First-principles data

With DFT-HSE06, we obtain for CsPaSe2Cl (P2_1/m, no. 11) a theoretical minimum direct band gap of 2.36 eV.
Calculations on Fe(NH3)2PO4 (Pnma, no. 62) with DFT-HSE06 yield a theoretical band gap of 4.08 eV.
Calculations on nickel incorporated on the zinc sublattice (Ni_Zn) in LaZnPO (P4/nmm, no. 129) with r2SCAN with HSE06 band edges (remark: further charges may be stable) yield a N_unpaired (q = 0) of 2, a N_unpaired (q = -1) of 1 and a N_unpaired (q = -2) of 0.00.
Calculations on BiIn2SnTe4 (P2/m, no. 10) with r2SCAN+rVV10 yield a D(EF) of 0.38 per eV per atom.
Calculations on MnFe14Co (Cmmm, no. 65) with DFT-r2SCAN yield an average volume of manganese atoms by Bader partitioning of 11.4 Å3, an average volume of iron atoms by Bader partitioning of 11.9 Å3 and an average volume of cobalt atoms by Bader partitioning of 12.4 Å3.
Calculations on Y2Hf3N4 (P-3m1, no. 164) (on the lattice of Sc2Hf3N4) with DFT-r2SCAN yield a ⟨dNN⟩ of 2.223 Å and an average nearest-neighbor distance at the 6-coordinate Y site of 2.345 Å.
With DFT-r2SCAN, we obtain for KCr7O12 (R-3) a shear elastic modulus of 113 GPa and a Young's modulus of elasticity of 290 GPa.
Calculations on NdSe2 (neodymium diselenide) (P4/nmm, no. 129) with DFT-r2SCAN yield a bulk modulus B of 78 GPa.